DFT results

Compound & Space group & Case & Method & Remark & Result & observed \\
\hline
α-BeO & - & B-for-Be substitution & r²SCAN & B_Be(-4) can rearrange into a lower defect; B_Be(-4) may not be converged & ε(3-/4-) − E$_{v}$ 7.85 eV & - \\
InGa$_{2}$N$_{3}$ & Imm2, no. 44 & (100) biaxial strain, ε = -1% & PET-MAD-S 1.6 (machine-learned potential) & - & cell volume per atom 12.5 Å^3/atom & - \\
Al$_{4}$AsSb$_{3}$ & P3m1, no. 156 & uniaxially strained by -1.5% along [0001] & PET-OMat-S (machine-learned potential) & - & mean phonon thermal conductivity κ$_{ph}$ at a temperature of 300 K 21.79 W/(m·K); lattice thermal conductivity perpendicular to the c axis at 300 K 23.72 W/(m·K); κ$_{L}$ along the c axis at 300 K 17.94 W/(m·K); average κ$_{L}$ at 300 K (isotopically pure) 22.09 W/(m·K) & - \\
BaMg$_{9}$Zn$_{3}$ & C2/m, no. 12 & - & r²SCAN & - & elastic stiffness constant C$_{44}$ 39.9 GPa; elastic stiffness constant C$_{55}$ 18.0 GPa; elastic stiffness constant C$_{66}$ 25.2 GPa; elastic stiffness constant C$_{15}$ 0.1 GPa; elastic stiffness constant C$_{25}$ -7.1 GPa; elastic stiffness constant C$_{35}$ 5.7 GPa & - \\
MoMnGaC & P6$_{3}$mc, no. 186 & - & r2SCAN + spin-orbit coupling & - & orbital moment of Mo for c-axis magnetisation -0.001 μ_B; m$_{orb}$(Mo) for M ∥ a -0.003 μ_B & - \\
Pd$_{13}$S$_{2}$ & P$\bar{1}$, no. 2 & - & r²SCAN & - & ΔE$_{f}$ -0.10 eV per atom & - \\
B & Pnnm, no. 58 & - & Boltzmann equation in r2SCAN & - & wave-like tunneling fraction of the lattice thermal conductivity at 300 K from the Boltzmann transport equation with r2SCAN 1.31 %; ratio of largest to smallest principal lattice thermal conductivity at 300 K from the phonon Boltzmann equation at the r²SCAN level 2.22; worst-direction phonon thermal conductivity k$_{ph}$ at 300 K (Boltzmann transport, r2SCAN) 27.88 W/(m·K); mean relative phonon linewidth at 300 K (BTE, r2SCAN) 0.58 %; lattice thermal conductivity (κ$_{xx}$ + κ$_{yy}$ + κ$_{zz}$)/3 at 300 K (r2SCAN, BTE) 42.98 W/(m·K) & B (β-B, R-3m): thermal conductivity = 27 W/(m K) \\
Sr$_{3}$MgPdO$_{6}$ & R$\bar{3}$c, no. 167 & hole carriers & r2SCAN + spin-orbit coupling & - & maximum power factor divided by relaxation time at 300 K 12 ×10¹⁰ W/(m K² s); maximum power factor divided by relaxation time at 600 K 13 ×10¹⁰ W/(m K² s); maximum power factor divided by relaxation time at 900 K 14 ×10¹⁰ W/(m K² s) & - \\